DFT results

6H-BaTcO3 [P63/mmc], non-spin-polarized | r2SCAN | enthalpy of formation -2.30 eV atom⁻¹